Task: estimate the r2SCAN result for La6Ir3Au [P21/m].
Answer: electrons per atom (filled shells, La 5d) 2.1, band centre from the Fermi level (filled shells, La 5d) -2.27 eV, electrons per atom (filled shells, La 4f) 0.2, band centre from the Fermi level (filled shells, La 4f) -2.32 eV, electrons per atom (filled shells, Ir 5d) 8.0 and band centre from the Fermi level (filled shells, Ir 5d) -2.73 eV